Computed values

crystal	symmetry	theory	result
trigonal Ho$_2$O$_2$Se	P-3m1	r2SCAN	constant-volume specific heat capacity at 298 K 0.244 J g⁻¹ K⁻¹
tetragonal AsFe$_2$Ni$_9$	P4/mmm	PET-OMat-S (machine-learned potential)	formation energy -0.1 eV/atom